DFT results

r2SCAN+rVV10 predicts that In3S12Sc7 (space group C2/c) has a unit cell volume of 1922 Å³ and a number of atoms in the cell of 88.
PET-MAD-S 1.6 (machine-learned potential) predicts that In2N3Y (space group P-3m1) has a cell volume (6 atoms) of 79.04 Å³ and a volume per atom of 13.17 Å³.
LDA predicts that Rb2PdO2 (space group Immm) has a unit cell volume of 167.2 Å³ and a number of formula units Z of 2.
SOGGA gives Co3Zn (space group P4/mmm) a volume of the unit cell of 43.42 Å³ and a number of atoms in the cell of 4.
PBEsol gives inverse perovskite OSnSr3 a unit cell volume of 132.6 Å³ and a number of atoms in the cell of 5.
r2SCAN predicts that Ga2LiRh4Sc (space group R-3m) has a conventional cell volume (hexagonal axes, 24 atoms) of 331.9 Å³.
r2SCAN gives FeMn2Nb (space group P4/mmm) (remark: doubtful: it relaxed to a cell whose proportions differ from the given one's by over 8%) a volume of the conventional unit cell (Z = 1) of 57.32 Å³.
PBEsol predicts that HfSi3Ti2 (space group C2) has a conventional cell volume of 367.0 Å³, a number of formula units Z of 4 and a volume per atom of 15.29 Å³.
r2SCAN predicts that BaCuO7Te2 (space group Ama2) has a volume of the conventional unit cell (44 atoms) of 619.1 Å³.
LDA+U gives Cl6Hg2Mg (space group C2/m) a unit cell volume of 416.3 Å³ and a number of formula units Z of 2.
r2SCAN predicts that AuBiO2 (space group C2/m) has a cell volume of 274.9 Å³ and a number of atoms in the cell of 16.
r2SCAN predicts that TaPd6Al (space group P4/mmm) has a cell volume of 118.8 Å³ and a number of formula units Z of 1.
GFN1-xTB (tight binding) gives MoS8W3 (space group P-6m2) a unit cell volume of 205.7 Å³ and a number of atoms in the cell of 12.
SevenNet-l3i5 (machine-learned potential) predicts that Ge2ZrSiO6 (space group P4/mmm) has a volume of the conventional unit cell of 121.2 Å³, a number of atoms in the cell of 10 and a volume per atom of 12.12 Å³.
r2SCAN+rVV10 predicts that I3Zr (space group P6_3/mcm) has a unit cell volume (Z = 2) of 302.7 Å³.
PBE gives V2O5 (space group Cm) a unit cell volume (42 atoms) of 530.0 Å³ and a volume per atom of 12.62 Å³.
r2SCAN predicts that ScPb2SbO6 (space group P4/mmm) has a cell volume of 133.8 Å³ and a number of formula units Z of 1.
PBEsol gives AgInSe2 (space group P4/nmm) a cell volume (Z = 2) of 175.3 Å³ and a volume per atom of 21.91 Å³.
PET-OMat-S (machine-learned potential) predicts that AlGaSb6Y4 (space group Pm) has a unit-cell volume of 359.3 Å³ and a number of atoms in the cell of 12.
r2SCAN predicts that AlCd2NaTe4 (space group I-42m) has a volume of the conventional unit cell (Z = 2) of 553.2 Å³ and a volume per atom of 34.58 Å³.
MACE-MPA-0 (machine-learned potential) predicts that Ba5BiSbO2 (space group Cm) has a unit cell volume (Z = 2) of 642.7 Å³.
PBEsol predicts that Ga2In3N5 (space group I4/mmm) has a volume of the unit cell of 229.4 Å³ and a number of atoms in the cell of 20.
PBEsol predicts that GaIn3Sb4 (space group P-43m) has a unit-cell volume of 264.4 Å³ and a number of formula units Z of 1.
HSE06 predicts that Rb2MgCrH6 (space group P-3m1) has a cell volume V of 161.0 Å³ and a number of atoms in the cell of 10.